Task: estimate the PBE result for SnSi5C3Ge3 (space group P3m1).
Answer: unit cell volume 201.9 Å³, number of formula units Z 1 and volume per atom 16.82 Å³

Q: What does PBEsol give for Nb5CrW4 (space group Cm)?
A: The volume of the unit cell (20 atoms) is 322.1 Å³.

Task: estimate the r2SCAN result for NiAs-type scandium monotelluride (space group P63/mmc).
Answer: unit cell volume 102.9 Å³, number of formula units Z 2 and volume per atom 25.72 Å³

Task: estimate the MACE-MPA-0 (machine-learned potential) result for PdAgZnAl (space group P-43m).
Answer: unit-cell volume (Z = 4) 245.1 Å³

Task: estimate the PBEsol result for Ni6Cu2SnPb11 (space group Pm).
Answer: unit cell volume (Z = 1) 420.8 Å³ and volume per atom 21.04 Å³

Q: What does r2SCAN give for AgC4PN4F2 (space group Pbcm)?
A: The unit cell volume is 865.0 Å³, the number of atoms in the cell is 48 and the volume per atom is 18.02 Å³.

Task: estimate the LDA result for RuPtGaAl (space group F-43m).
Answer: unit cell volume (16 atoms) 214.9 Å³

Task: estimate the r2SCAN result for Be2Zn5S4Se3 (space group R3m).
Answer: unit cell volume (hexagonal axes, Z = 3) 814.2 Å³ and volume per atom 19.39 Å³

Q: What does r2SCAN give for Ca2HfNbSe6 (space group P4/mmm)?
A: The unit cell volume (10 atoms) is 266.3 Å³.

Task: estimate the MS-PBEl result for MgHfSb (space group Fmmm).
Answer: volume of the unit cell 550.0 Å³ and number of atoms in the cell 24

Q: What does optB88-vdW give for ScPtPdIn (space group F-43m)?
A: The unit-cell volume is 286.4 Å³ and the number of formula units Z is 4.

Q: What does r2SCANh give for Zn8PdAl15O32 (space group C2/m)?
A: The volume of the conventional unit cell (Z = 2) is 1061 Å³ and the volume per atom is 9.470 Å³.

Q: What does r2SCAN give for AgCuGa2O4 (space group P-6m2)?
A: The unit-cell volume (Z = 1) is 91.84 Å³.

Task: estimate the HSE06 result for Be2Cd3STe4 (space group R3m).
Answer: conventional cell volume (hexagonal axes) 845.9 Å³ and number of atoms in the cell 30

Q: What does SCAN give for MgCo (space group P4/mmm)?
A: The unit cell volume is 28.44 Å³ and the number of formula units Z is 1.

Q: What does AM05 give for CuGaSn (space group I4mm)?
A: The cell volume (6 atoms) is 107.1 Å³.

Q: What does PET-MAD-S 1.6 (machine-learned potential) give for BaMgAg2Te2F2 (space group P4mm)?
A: The unit-cell volume is 176.3 Å³, the number of formula units Z is 1 and the volume per atom is 22.03 Å³.

Q: What does PET-OMat-S (machine-learned potential) give for manganese distannide (space group Pnnm) (remark: not the ground state)?
A: The volume of the conventional unit cell (Z = 2) is 136.0 Å³.

Task: estimate the MACE-MPA-0 (machine-learned potential) result for MoWV4 (space group F-43m).
Answer: volume of the unit cell 342.3 Å³, number of formula units Z 4 and volume per atom 14.26 Å³

Task: estimate the PBE+D3(BJ) result for In4SSeTe4 (space group C2/m).
Answer: conventional cell volume 555.5 Å³ and number of atoms in the cell 20

Task: estimate the r2SCAN0 result for sodium metaphosphate (space group P-1).
Answer: conventional cell volume 371.7 Å³ and number of formula units Z 6

Task: estimate the r2SCAN+rVV10 result for Ba19Se21 (space group C2/m).
Answer: cell volume V 2857 Å³, number of atoms in the cell 80 and volume per atom 35.71 Å³

Q: What does r2SCAN+rVV10 give for La2Ni2Ga (space group C2/c)?
A: The conventional cell volume is 402.4 Å³ and the number of formula units Z is 4.

Task: estimate the r2SCAN result for YAuS2 (space group R-3m).
Answer: unit-cell volume (hexagonal axes, 12 atoms) 320.2 Å³